DFT results

Formula & Symmetry & Theory & Debye average elastic wave velocity (v_m) [km/s] & Maximum speed of sound in any direction [km/s] & min. single-crystal sound speed (all directions) [km/s] & Polycrystalline acoustic impedance [MRayl] & κ_min (Cahill, 300 K) [W/m·K] \\
\hline
CaO & - & r²SCAN+rVV10 & 5.49 & 8.43 & 4.82 & 28.1 & 1.34 \\
cubic CuSbF6 & No. 225 & r²SCAN & 2.28 & 5.23 & 1.64 & 17.8 & 0.70 \\
trigonal PoSe2 & No. 164 & r²SCAN+D3 & 1.66 & 3.50 & 1.18 & 19.1 & 0.34 \\